DFT results

According to r²SCAN+rVV10 with HSE06 band edges, Sm on Ag's site in CsAgO (I4/mmm) (remark: further charges may be stable; 4f levels left out) has a (1+/2+) charge transition level above the VBM of 1.33 eV, a (1+/2+) charge transition level below the CBM of 1.42 eV, a (0/1+) charge transition level above the VBM of 2.21 eV and a (0/1+) charge transition level below the CBM of 0.53 eV.
At the r²SCAN+rVV10 with HSE06 band edges level, Se vacancy in MgHgZn2Se4 (I-42m) shows a (0/2+) charge transition level above the VBM of 0.68 eV and a (0/2+) charge transition level below the CBM of 1.30 eV.